DFT results

HgMg5Se4Te2 in P3m1 by DFT (LDA) → conventional cell volume 341.8 Å³, number of formula units Z 1
Nb3TaSe6 in P6322 by DFT (r2SCAN) → conventional cell volume (20 atoms) 417.8 Å³
PbSi3Ge4 in Cm by DFT (PBE) → conventional cell volume 390.1 Å³, number of formula units Z 2
Ni2Co3Si10 in Immm by GFN1-xTB (tight binding) → conventional cell volume 421.9 Å³, number of formula units Z 2
Cu2Ni2Mn in I4/mmm by DFT (PBEsol) → conventional cell volume (Z = 2) 111.0 Å³
cubic strontium difluoride in Fm-3m by PET-OMAD-S (machine-learned potential) → conventional cell volume (Z = 4) 190.8 Å³, volume per atom 15.90 Å³
W3RuFeMn3O16 in C2 by r2SCAN+U → conventional cell volume 537.6 Å³, number of atoms in the cell 48, volume per atom 11.20 Å³
Pd3Zr in Pm-3m by hybrid DFT (HSE06) → conventional cell volume (4 atoms) 63.60 Å³
In2AuCu2Co in P-4m2 by hybrid DFT (HSE06) → conventional cell volume (Z = 1) 98.49 Å³
YInGaAs3 in C2/m by DFT (PBE) → conventional cell volume (Z = 4) 561.1 Å³
La3Sb2As in Immm by r2SCAN+rVV10 → conventional cell volume 395.9 Å³, number of atoms in the cell 12
In4NP3 in Cm by PET-OMat-S (machine-learned potential) → conventional cell volume 376.2 Å³, number of formula units Z 2, volume per atom 23.52 Å³
AlInPSb in P3m1 by BEEF-vdW → conventional cell volume (4 atoms) 114.2 Å³, volume per atom 28.55 Å³
rubidium hexafluoridobromate(V) in R-3m by hybrid DFT (HSE06) → conventional cell volume (hexagonal axes) 416.0 Å³, number of atoms in the cell 24
ScAgGa in Amm2 by DFT (PBEsol) → conventional cell volume (Z = 2) 107.2 Å³
AuRhMg4 in P4/mmm by DFT (LDA) → conventional cell volume 101.7 Å³, number of formula units Z 1, volume per atom 16.95 Å³